Simulation summary

HfO2 (space group Pca21), Ru on Hf's site / HSE / E(2+/+) - E_VBM: 0.45 eV / E_CBM - E(2+/+): 5.64 eV / E(+/0) - E_VBM: 1.78 eV / donor ionization energy (+/0): 4.30 eV / acceptor ionization energy (0/-): 2.57 eV / E_CBM - E(0/-): 3.51 eV
In2Te2Se (space group Cc, monoclinic), H_{i} defect / r2SCAN+rVV10 with HSE06 band edges / E(+/-) - E_VBM: 1.32 eV / E_CBM - E(+/-): 0.36 eV